Compound & Space group & Functional & DOS at the Fermi level [per eV per atom] \\
\hline
Ga$_2$RhNiCo$_2$Mn$_2$ & No. 115 & DFT (r2SCAN) & 0.35 \\